ErInCu4 (space group F-43m) / mBEEF (remark: another spin order may be lower) / net magnetic moment per f.u.: 2.93 μ_B
MnSeO4 (space group Cmcm, orthorhombic) / HSE06 / magnetic moment: 0.00 μB per formula unit